Measurements on unstrained BaTiO3 (trigonal, R3m) find a static permittivity of 500 (173 to 203 K, approximate, below 1e8 Hz). rhombohedral BaTiO3 (R3m) (+1.6% biaxial strain in the (11-20) plane, other dimensions held) was studied in r2SCAN, where its static εr equals 29.
Within derived from HSE06, and from the study of self-trapping (r2SCAN, with the carrier's self-interaction removed), with any spin-orbit correction, I2 Sr1 (P42/mnm, no. 136) is found to have a calculated band gap (including any spin-orbit correction) minus the self-trapped hole level depth of 2.94 eV.
MnFe4Co2Pt (I4/mmm) (on the lattice of MnFe4Co2Ni) was studied in rVV10, where its net magnetization equals 2.1 μ_B/atom.
As2 O9 Zn4 (P21/c, no. 14) was studied in r2SCAN, where its E above hull equals 0.0 meV per atom, its cohesive energy equals 4.02 eV/atom and its crystal density equals 5.15 g/cc.
A neutral N interstitial in Sr8PtBi5 (I-4) (28-atom cell) was studied in r2SCAN+D3(BJ), where its average DOS within approximately ±0.4 eV of the Fermi level equals 0.191 states/eV per atom.
Within r2SCAN, B3 La1 Mo1 (P21/m, no. 11) (remark: metallic, and in good metals electrons carry most of the heat) is found to have a Pugh ratio (K/G) of 1.35, a P-wave velocity VP of 6.91 km/s, a shear wave velocity of 4.21 km/s, an average sound speed v_avg of 4.65 km/s, a Debye temperature (ΘD) of 602 K and a theoretical minimum κL of 1.6 W/(m K).
Within r2SCAN+U shifted to the HSE06 gap, F8 Fe1 Li6 (Immm, no. 71) is found to have a refractive index extrapolated to infinite wavelength of 1.43, a clamped-ion dielectric permittivity ε(∞) of 2.04, an optical constant n at 589 nm of 1.43, an Abbe number of 96, an absorption threshold for vertical transitions at α = 1 μm⁻¹ of 7.14 eV and a calculated onset–gap separation (E_onset − E_gap) of 2.95 eV.
Within r2SCAN, V3Sn on GaN(10-10) is found to have an interfacial energy of 1.32 J m-2.
NdScSi (I4/mmm) was studied in r2SCAN, where its bare intraband plasma frequency ħω_p equals 2.23 eV, its lowest bare plasma energy over all polarisations equals 1.58 eV, its lowest bulk plasmon energy equals 13.87 eV, its solar absorptance αs (opaque) equals 52 %, its T_vis of a 10 nm film equals 29 % and its hyperbolic window width equals 0.00 eV.
Within r2SCAN+rVV10, Ac1 Na1 Po2 (R-3m, no. 166) (at 300 K) is found to have an a-axis lattice thermal conductivity of 1.6 W/(m K), a phonon thermal conductivity along b of 1.6 W/(m K) and a lattice thermal conductivity along the c axis of 0.82 W/(m K).
Within r2SCAN+rVV10, Y2C electride (at 600 K) is found to have a median mean free path of heat-carrying phonons of 26 nm, a median group velocity of heat-carrying phonons of 3.1 km/s and a median lifetime of the phonons responsible for heat conduction of 8.4 ps.
Ca4 S1 Sb2 (I4/mmm, no. 139) was studied in HSE06, where its calculated bandgap energy equals 1.5 eV.
Within r2SCAN with HSE06's shift, melt-quenched amorphous SiO2-B2O3 (molar ratio 75.8:24.2) (remark: a learned potential made the glass) is found to have a calculated Tauc bandgap Eg of 8.436 eV and an index of refraction (n) for 633 nm light of 1.474.
Within r2SCAN, Be1 Co2 W1 (Fm-3m, no. 225) (elements: metals) is found to have a minimum site-exchange energy of two unlike atoms of 1.30 eV.
Au1 Rh1 Se4 (P2/m, no. 10) was studied in r2SCAN, where its formation energy equals -0.3 eV/atom.
BaMg2Ge2 (I4/mmm) was studied in r2SCAN, where its volume-normalised absorption cross-section of a small spherical particle in water over 400–700 nm equals 12 μm²/μm³ and its volume-normalised absorption cross-section of a small spherical particle in water over 700–1350 nm equals 2.9 μm²/μm³.
Al4 In1 La2 Sn3 (Amm2, no. 38) (on the lattice of La2InGa3Al4) was studied in PBEsol, where its minimum optical phonon frequency ω_min at the Γ point (imaginary modes negative) equals -27.20 1/cm.
Within r2SCAN, SrGaTaO5 (C2/c) is found to have a nearest-neighbour bond length d(Ga–O) of 1.84 angstrom, a nearest-neighbour bond length d(Ta–O) of 1.96 angstrom and a nearest-neighbour bond length d(Sr–O) of 2.48 angstrom.
Ir3 Ni1 (R-3m, no. 166) was studied in r2SCAN, where its n(Ni 3d) per atom summed over filled states equals 8.7, its Ni 3d-band center vs. EF (occupied states) equals -2.08 eV, its n(Ir 5d) per atom summed over filled states equals 7.9 and its Ir 5d-band center vs. EF (occupied states) equals -3.91 eV.
a (100)-oriented Cu15Si4-type Li15Ge4 surface was studied in r2SCAN, where its γ_surf equals 0.8 J m-2.
gamma-TiCu (+4.5% shear strain between [100] and [001]) was studied in HSE06, where its minimum optical phonon frequency ω_min at the Γ point (imaginary modes negative) equals 170.6 1/cm.
Hg1 Np1 O8 P2 (C2/m, no. 12) was studied in r2SCAN, where its conduction-band effective mass at 2° from the a axis equals 9.8 m₀ and its conduction-band effective mass along b equals 21 m₀.
Within HSE06+SOC, holes in SrGe6N8 (Imm2) is found to have a thermopower at 600 K for a doping level of 1e+18 cm⁻³ of 741 uV/K, a thermopower at 600 K for a doping level of 1e+19 cm⁻³ of 543 uV/K, a thermopower at 600 K for a doping level of 1e+20 cm⁻³ of 345 uV/K and a thermopower at 600 K for a doping level of 1e+21 cm⁻³ of 154 uV/K.
Ba1 O8 Pd1 V2 (P-3, no. 147) (-2% biaxial strain in the (11-20) plane) was studied in r2SCAN, where its E_strained − E_unstrained equals 3.721 meV per atom and its half-trace of the in-plane stress tensor (compression negative) equals -2.167 GPa.
InSbSe (Cm) was studied in r2SCAN+rVV10, where its valence-band density-of-states effective mass equals 1.4 m₀, its VB effective density of states at 300 K equals 4.1e+19 per cm³ and its valence-band separation Ev1 − Ev2 equals 0.48 eV.
Within SG4, Sc2SbBi (P63/mmc) is found to have a formation energy of -0.8 eV/atom.
As1 C2 Sn1 Ta4 (P-6m2, no. 187) was studied in r2SCAN, where its modulus of rigidity (G) equals 101 GPa, its E equals 259 GPa, its Poisson's ratio equals 0.29, its crystal density equals 13.1 g/cc, its bulk modulus equals 203 GPa and its elastic anisotropy index Aᵁ equals 0.35.
A neutral copper-on-tin antisite defect (Cu_Sn) (5-fold site) in Au2 Cu1 Sn4 (C2/m, no. 12) (28-atom cell) was studied in r2SCAN+SOC, where its average DOS within approximately ±0.4 eV of the Fermi level equals 0.375 states/eV per atom.
Ge1 Si1 Ta2 Ti2 (P4mm, no. 99) was studied in r2SCAN, where its formation energy equals -0.5 eV/atom.
C1 Fe1 Sr1 (P4/nmm, no. 129) was studied in r2SCAN+rVV10, where its carbon electric field gradient (Vzz) equals 1.38 ×10²¹ V/m² and its EFG asymmetry (C) equals 0.00.
Within HSE06, Ag3 Ba2 P4 (Ibam, no. 72) is found to have a calculated bandgap energy of 0.0 eV.
Within r2SCAN+rVV10 shifted to the HSE06 gap, Sb2F7 (P21/m) is found to have a refractive index extrapolated to infinite wavelength of 1.64, a clamped-ion dielectric permittivity ε(∞) of 2.70, an optical constant n at 589 nm of 1.67, a Δn (long-wavelength limit) of 0.072, a birefringence at 589 nm of 0.080 and an Abbe number of 38.